Simulation summary

DFT-r2SCAN predicts that Cs3Hf6Zr4C5O10 (Cmcm, no. 63) has a volume of the conventional unit cell (Z = 4) of 1798 Å³.

HSE12 gives Ir2RhCu21 (P2/m, no. 10) a volume of the conventional unit cell of 294.6 Å³ and a number of formula units Z of 1.

SevenNet-l3i5 (machine-learned potential) gives BiAlPAs (Pmm2) a volume of the conventional unit cell of 112.9 Å³ and a number of atoms in the cell of 4.

DFT-r2SCAN gives MgZn3S4 (P3m1, no. 156) a volume of the conventional unit cell of 162.4 Å³ and a number of formula units Z of 1.

DFT-r2SCAN gives MgPtF6 (R-3, no. 148) a volume of the conventional unit cell (hexagonal axes) of 294.0 Å³ and a number of atoms in the cell of 24.

rigid-ion Morse (force field) gives BaSrTiSnO6 (F-43m, no. 216) a volume of the conventional unit cell of 523.2 Å³ and a number of atoms in the cell of 40.

DFT-r2SCAN predicts that Cu3InO6 (C2/m, no. 12) has a volume of the conventional unit cell of 1592 Å³ and a number of atoms in the cell of 140.

HSE06+D3 predicts that BiOF (P3m1, no. 156) (remark: doubtful: it relaxed to a cell whose proportions differ from the given one's by over 8%) has a volume of the conventional unit cell (Z = 1) of 52.88 Å³ and a volume per atom of 17.63 Å³.

DFT-r2SCAN predicts that BaCoSeSO8 (Cm, no. 8) has a volume of the conventional unit cell of 344.2 Å³ and a number of atoms in the cell of 24.

r2SCAN+D3(BJ)-ATM predicts that HfTi3Mo4N4 (I4mm, no. 107) has a volume of the conventional unit cell of 290.3 Å³ and a number of formula units Z of 2.

MACE-MPA-0 (machine-learned potential) predicts that Sn2Ta2O7 (Fd-3m) has a volume of the conventional unit cell of 1232 Å³ and a number of formula units Z of 8.

DFT-HSE06 gives Sr3CaO4 (Pm-3m) a volume of the conventional unit cell of 131.6 Å³ and a number of formula units Z of 1.

r2SCAN+D3(BJ) gives C10H7Sb3 (P-1, no. 2) a volume of the conventional unit cell of 603.3 Å³ and a number of atoms in the cell of 40.

DFT-PBEsol predicts that Mo3Ge (Pm-3m, no. 221) has a volume of the conventional unit cell of 59.90 Å³ and a number of formula units Z of 1.

MACE-MPA-0 (machine-learned potential) gives LaCuO3 (R-3c) a volume of the conventional unit cell (hexagonal axes) of 355.1 Å³, a number of formula units Z of 6 and a volume per atom of 11.84 Å³.

PBE+U gives RbNi2F6 (C2/c, no. 15) a volume of the conventional unit cell of 542.2 Å³ and a number of atoms in the cell of 36.

DFT-PBEsol gives ideal β-cristobalite GeO2 (Fd-3m) a volume of the conventional unit cell of 502.3 Å³, a number of atoms in the cell of 24 and a volume per atom of 20.93 Å³.

DFT-r2SCAN predicts that Mn3FeS6 (R-3, no. 148) has a volume of the conventional unit cell (hexagonal axes) of 530.4 Å³, a number of atoms in the cell of 30 and a volume per atom of 17.68 Å³.

PET-OMat-S (machine-learned potential) gives HgMoO4 (C2/c) a volume of the conventional unit cell of 354.6 Å³ and a number of atoms in the cell of 24.

RPBE predicts that vaesite (NiS2) has a volume of the conventional unit cell (Z = 4) of 186.7 Å³.

r2SCAN+rVV10 gives CsPtNpS3 (Cmcm, no. 63) a volume of the conventional unit cell of 614.4 Å³ and a number of atoms in the cell of 24.

DFT-r2SCAN predicts that ZnSi3C2N2 (P-4m2) has a volume of the conventional unit cell of 82.16 Å³ and a number of atoms in the cell of 8.

DFT-r2SCAN gives Ca2CoFeO5 (Ima2, no. 46) a volume of the conventional unit cell of 439.9 Å³ and a number of atoms in the cell of 36.

DFT-r2SCAN predicts that CuGaSeS (P-4, no. 81) has a volume of the conventional unit cell of 322.8 Å³ and a number of atoms in the cell of 16.